Crystal  Symmetry  Functional  Result
orthorhombic Mg2CuNiGe2  Ibam  MACE-MPA-0 (machine-learned potential)  conventional cell volume 392.4 Å³; number of atoms in the cell 24; volume per atom 16.35 Å³
Na2CaCl4  I-42d  r2SCAN+rVV10  unit-cell volume 632.2 Å³; number of formula units Z 4
rhombohedral Zr3O  R-3c  DFT-r2SCAN  conventional cell volume (hexagonal axes, Z = 6) 431.8 Å³
hexagonal Ti3Co3SiGe2  P-62m  DFT-PBE  unit cell volume 121.3 Å³; number of formula units Z 1
SrIr3B2  P6/mmm  DFT-HSE06  volume of the unit cell (6 atoms) 81.22 Å³
CuSe2  Pa-3  PET-OMat-S (machine-learned potential)  volume of the conventional unit cell 232.9 Å³; number of atoms in the cell 12
orthorhombic MgTi2Ta  Cmmm  DFT-r2SCAN  conventional cell volume (Z = 2) 148.4 Å³
Ba4In2O  I41/amd  DFT-PBEsol  volume of the conventional unit cell 889.6 Å³; number of atoms in the cell 28
cubic ordered NaBr0.75Cl0.25  Pm-3m  DFT-r2SCAN  volume of the conventional unit cell 200.5 Å³; number of atoms in the cell 8
monoclinic CrNbC  P2/m  DFT (LDA)  unit cell volume (Z = 2) 68.46 Å³; volume per atom 11.41 Å³
monoclinic Cs2Ca2PAs  P2_1/m  DFT-r2SCAN  unit-cell volume 433.6 Å³; number of formula units Z 2
cubic Hf3Sn  Pm-3m  PET-OMat-S (machine-learned potential)  unit cell volume 86.90 Å³; number of formula units Z 1